Calculated properties

Calculations on In3GaP3As (space group Pm, monoclinic) (at a pressure of 6 GPa) with HSE06 hybrid DFT (remark: without LO-TO splitting) yield a maximum zone-center phonon frequency (no LO-TO splitting) of 387 cm⁻¹.
With HSE06 hybrid DFT, we obtain for HgSnCl6 (space group R-3) (remark: without LO-TO splitting) a maximum zone-center phonon frequency (no LO-TO splitting) of 313 cm⁻¹.
Calculations on Bi2O2Te (space group I4/mmm, tetragonal) (+2% uniaxial strain parallel to [001]) with PET-MAD-S 1.6 (machine-learned potential) (remark: without LO-TO splitting) yield a maximum zone-center phonon frequency (no LO-TO splitting) of 397 cm⁻¹.
With DFT (PBEsol), we obtain for GaAl2NP2 (space group Imm2, orthorhombic) (at a pressure of 3 GPa) (remark: without LO-TO splitting) a maximum zone-center phonon frequency (no LO-TO splitting) of 714 cm⁻¹.
Calculations on WSi5C6 (space group P3m1, trigonal) with DFT (PBEsol) (remark: without LO-TO splitting) yield a maximum zone-center phonon frequency (no LO-TO splitting) of 884 cm⁻¹.
Calculations on LaMg3P3 (space group P6_3/mmc, hexagonal) with r2SCAN meta-GGA (remark: has imaginary modes; without LO-TO splitting) yield a maximum zone-center phonon frequency (no LO-TO splitting) of 441 cm⁻¹.
With HSE06 hybrid DFT, we obtain for Ca2GaSn (space group P4/mmm) (remark: without LO-TO splitting) a maximum zone-center phonon frequency (no LO-TO splitting) of 208 cm⁻¹.
With r2SCAN meta-GGA, we obtain for Ag2SiS3 (space group P2_1/c, monoclinic) (remark: without LO-TO splitting) a maximum zone-center phonon frequency (no LO-TO splitting) of 592 cm⁻¹.
Calculations on Ba2CaUO6 (space group Fm-3m, cubic) with DFT (PBEsol) (remark: without LO-TO splitting) yield a maximum zone-center phonon frequency (no LO-TO splitting) of 771 cm⁻¹.
Calculations on YSn (space group Cmcm, orthorhombic) with r2SCAN meta-GGA (remark: without LO-TO splitting) yield a maximum zone-center phonon frequency (no LO-TO splitting) of 177 cm⁻¹.
With r²SCAN+U, we obtain for BaMnRuO6 (space group P312, trigonal) (remark: has imaginary modes; without LO-TO splitting) a maximum zone-center phonon frequency (no LO-TO splitting) of 709 cm⁻¹.
Calculations on BaAg4Sb2 (space group R-3m, rhombohedral) (using the SrAg4Sb2 cell parameters) with MACE-MPA-0 (machine-learned potential) (remark: without LO-TO splitting) yield a maximum zone-center phonon frequency (no LO-TO splitting) of 132 cm⁻¹.
Calculations on KSbS2 (space group C2/c) with r²SCAN+rVV10 (remark: without LO-TO splitting) yield a maximum zone-center phonon frequency (no LO-TO splitting) of 331 cm⁻¹.
With PET-MAD-S 1.6 (machine-learned potential), we obtain for Ta5Pb (space group Cmmm, orthorhombic) (remark: without LO-TO splitting) a maximum zone-center phonon frequency (no LO-TO splitting) of 185 cm⁻¹.
With rev-vdW-DF2, we obtain for Zr2SOH2Br2 (space group Pm, monoclinic) (remark: without LO-TO splitting) a maximum zone-center phonon frequency (no LO-TO splitting) of 1560 cm⁻¹.
With HISS, we obtain for CdAl4Sb4S (space group R3m) (remark: without LO-TO splitting) a maximum zone-center phonon frequency (no LO-TO splitting) of 452 cm⁻¹.
With PET-MAD-S 1.6+D3(BJ) (machine-learned potential), we obtain for KMg4PAs2 (space group P4/mmm, tetragonal) (remark: without LO-TO splitting) a maximum zone-center phonon frequency (no LO-TO splitting) of 329 cm⁻¹.
With DFT (PBEsol), we obtain for Au2CuIn (space group I4/mmm, tetragonal) (remark: without LO-TO splitting) a maximum zone-center phonon frequency (no LO-TO splitting) of 163 cm⁻¹.
Calculations on BiMgO3 (space group R3) with r2SCAN meta-GGA (remark: without LO-TO splitting) yield a maximum zone-center phonon frequency (no LO-TO splitting) of 602 cm⁻¹.
Calculations on Ag2BeSnS4 (space group I-4, tetragonal) with r2SCAN meta-GGA (remark: without LO-TO splitting) yield a maximum zone-center phonon frequency (no LO-TO splitting) of 505 cm⁻¹.
With SevenNet-0 (machine-learned potential), we obtain for MnHfN2 (space group P3m1, trigonal) (remark: without LO-TO splitting) a maximum zone-center phonon frequency (no LO-TO splitting) of 541 cm⁻¹.
With HISS+SOC, we obtain for Cs2SnCl2I2 (space group I4/mmm, tetragonal) (biaxially strained by +1.6% in the (100) plane) (remark: without LO-TO splitting) a maximum zone-center phonon frequency (no LO-TO splitting) of 112 cm⁻¹.
Calculations on V2Co3 (space group I4/mmm, tetragonal) with r2SCAN meta-GGA (remark: without LO-TO splitting) yield a maximum zone-center phonon frequency (no LO-TO splitting) of 293 cm⁻¹.
Calculations on Pb5S3Te2 (space group I-4m2, tetragonal) with MACE-MPA-0 (machine-learned potential) (remark: without LO-TO splitting) yield a maximum zone-center phonon frequency (no LO-TO splitting) of 156 cm⁻¹.
Calculations on ZnMnCr4S8 (space group F-43m, cubic) with r2SCAN meta-GGA (remark: without LO-TO splitting) yield a maximum zone-center phonon frequency (no LO-TO splitting) of 385 cm⁻¹.
With r2SCAN meta-GGA, we obtain for LiBaMgGaS4 (space group I-4, tetragonal) (remark: without LO-TO splitting) a maximum zone-center phonon frequency (no LO-TO splitting) of 352 cm⁻¹.
Calculations on In3GaPSb3 (space group R3m) (at 2 GPa) with PET-OMat-S (machine-learned potential) (remark: without LO-TO splitting) yield a maximum zone-center phonon frequency (no LO-TO splitting) of 298 cm⁻¹.
Calculations on CaNi2GeSi (space group P4/nmm) with HSE06 hybrid DFT (remark: without LO-TO splitting) yield a maximum zone-center phonon frequency (no LO-TO splitting) of 335 cm⁻¹.
Calculations on ZnAlBO4 (space group I-4) (-1.6% biaxial strain in the (001) plane) with r²SCAN+D4 (remark: without LO-TO splitting) yield a maximum zone-center phonon frequency (no LO-TO splitting) of 944 cm⁻¹.
Calculations on Pu(SeO3)2 (space group P2_1/c, monoclinic) with r2SCAN meta-GGA (remark: without LO-TO splitting) yield a maximum zone-center phonon frequency (no LO-TO splitting) of 843 cm⁻¹.
With PET-OMat-S (machine-learned potential), we obtain for Li2PbGeSe4 (space group I-42m, tetragonal) (remark: without LO-TO splitting) a maximum zone-center phonon frequency (no LO-TO splitting) of 343 cm⁻¹.
Calculations on CoRh2Pt (space group I-4m2, tetragonal) with SevenNet-l3i5 (machine-learned potential) (remark: without LO-TO splitting) yield a maximum zone-center phonon frequency (no LO-TO splitting) of 170 cm⁻¹.